First-principles data

compound	space group	system	experiment	functional	remark	result
MgY2Ag	-	(110) film, about 10 Å thick	-	GGA-PBEsol	-	work function 3.6 eV
Pd4As	P-421c	-	-	r²SCAN	-	unscreened plasma energy of free electrons 3.36 eV; least unscreened plasma energy over polarisations 2.33 eV; plasmonic quality −ε1/ε2 at 633 nm 0.35; sunlight absorbed by an opaque piece 39 %; daylight through a 10 nm film 27 %; width of hyperbolic range 0.00 eV
InSb(110) on a CuGaS₂(110) substrate	-	-	-	r2SCAN+rVV10	-	work of separation 0.351 J/m²; shortest distance across 2.59 Å; interface dipole -0.705 eV
tolbachite (CuCl₂)	-	-	formation enthalpy -0.76 eV/atom (298 K)	PET-OMat-S (machine-learned potential)	doubtful: it includes the strain energy of another functional's geometry	energy of formation -0.7 eV per atom
FeCoB₂	Pmc2₁	-	-	r²SCAN	-	density 7.27 g/cm³; energy above competing phases 41 meV/atom; states at Fermi level 0.32 per eV per atom
CaMg2As2	P-3m1	Ca 2p3/2 core level	-	HSE	-	binding energy from the valence band top 345.23 eV
hexagonal GaN	-	interstitial F complexed with a B dopant on a Ga site	-	HSE	B_Ga–F_i(+1) can rearrange into a lower defect; B_Ga–F_i can rearrange into a lower defect; the host may rearrange around B_Ga–F_i(+1); F_i can rearrange into a lower defect	binding energy (positive if they attract) (B_Ga(0) + F_i(+1) → B_Ga–F_i(+1)) 1.32 eV
Ti₄Ni₃Pt₂	C2/m	-	-	r²SCAN	-	electrons per atom (filled shells, Ti 3d) 2.9; band centre from the Fermi level (filled shells, Ti 3d) -2.21 eV; electrons per atom (filled shells, Ni 3d) 8.8; band centre from the Fermi level (filled shells, Ni 3d) -2.08 eV; electrons per atom (filled shells, Pt 5d) 8.9; band centre from the Fermi level (filled shells, Pt 5d) -4.43 eV